{"compound": "VWZr2C4", "space_group": "R-3m", "method": "r²SCAN", "unit cell volume (hexagonal axes) [Å³]": 269.4, "number of atoms in the cell": 24, "volume per atom [Å³]": 11.23}